r2SCAN+rVV10 gives Cr₂S₅TeTi [Cm] (remark: doubtful: it includes the strain energy of another functional's geometry) an E_mix (ref. TiCr₂Te₆ and TiCr₂S₆, both C2/m) of -28.37 meV per atom.